1. CCo<sub>2</sub>SiTh (#63): r2SCAN meta-GGA unit-cell volume 280.8 Å³, number of formula units Z 4, volume per atom 14.04 Å³
2. AlHfIrOs (#216): vdW-DF cell volume 258.6 Å³, number of formula units Z 4
3. a-type potassium copper fluoride: HSE06 hybrid DFT unit cell volume 276.8 Å³, number of atoms in the cell 20
4. GeHfN<sub>2</sub> (#187): r2SCAN meta-GGA conventional cell volume (4 atoms) 50.28 Å³, volume per atom 12.57 Å³
5. Ag<sub>4</sub>Ba<sub>2</sub>InSi<sub>3</sub> (#115): r2SCAN meta-GGA cell volume V (Z = 1) 230.5 Å³
6. Au2Al2GeO6 (C2/m): SevenNet-l3i5 (machine-learned potential) unit-cell volume 274.0 Å³, number of atoms in the cell 22
7. KRbS<sub>4</sub>Sb<sub>2</sub> (#5): DFT (PBEsol) unit cell volume 486.2 Å³, number of formula units Z 2
8. N<sub>3</sub>PSi (#33): r2SCAN+rVV10 volume of the unit cell 223.2 Å³, number of atoms in the cell 20, volume per atom 11.16 Å³
9. CuGe<sub>2</sub>La<sub>3</sub> (#62): r2SCAN meta-GGA volume of the unit cell (24 atoms) 644.6 Å³
10. Br<sub>6</sub>GaRh (#5): HSE06+D3 unit-cell volume 445.7 Å³, number of atoms in the cell 16, volume per atom 27.85 Å³
11. Ca2MgSi2O7 (P-421m): SevenNet-0 (machine-learned potential) cell volume V 315.8 Å³, number of formula units Z 2
12. Mn3S4 (Cmmm): r2SCAN meta-GGA volume of the unit cell 253.0 Å³, number of formula units Z 2, volume per atom 18.07 Å³